Cr$_{2}$NiGeO$_{6}$ (space group #146), at 300 K / r²SCAN+U / κ$_{L}$ along a: 24 W m⁻¹ K⁻¹ / κ$_{ph}$ ∥ b: 24 W m⁻¹ K⁻¹ / lattice thermal conductivity along [001]: 25 W m⁻¹ K⁻¹